{"compound": "MnPdCu4", "space_group": "C2/m", "method": "DFT (r2SCAN)", "average Bader volume of Mn [Å^3]": 11.1, "average Bader volume of Pd [Å^3]": 16.2, "average Bader volume of Cu [Å^3]": 12.1}